First-principles data

Formula, Space group, Method, Result
Ag26ZnF27, Fm-3m, r²SCAN, unit-cell volume 3186 Å³; number of formula units Z 4
LaLuS2, R-3m, HISS, unit-cell volume (hexagonal axes) 266.8 Å³; number of formula units Z 3
CdI2-type silicon(IV) sulfide, -, r²SCAN+rVV10, unit-cell volume (Z = 1) 54.74 Å³; volume per atom 18.25 Å³
Ti5Pd, Cmmm, PET-OMAD-S (machine-learned potential), unit-cell volume (12 atoms) 191.5 Å³
MgCrV(PO4)2F2, P-1, r²SCAN+U, unit-cell volume (15 atoms) 174.0 Å³; volume per atom 11.60 Å³
CsLi2Sb, Fm-3m, r²SCAN, unit-cell volume 454.6 Å³; number of formula units Z 4
Nb3Mo3Al2, Pmm2, r²SCAN, unit-cell volume (8 atoms) 129.6 Å³; volume per atom 16.20 Å³
Ru3GaAl2, Cmmm, GGA-PBEsol, unit-cell volume 158.8 Å³; number of formula units Z 2
MgCu6Zn5, Cmmm, r²SCAN, unit-cell volume 307.2 Å³; number of formula units Z 2
Gd(IO3)3 (gadolinium(III) iodate), P2_1/c, r²SCAN, unit-cell volume (52 atoms) 797.7 Å³; volume per atom 15.34 Å³
C16H19OP, P21, r²SCAN+rVV10, unit-cell volume (Z = 2) 671.9 Å³
La2Ir3CuGa4, P-4m2, r²SCAN, unit-cell volume 188.4 Å³; number of atoms in the cell 10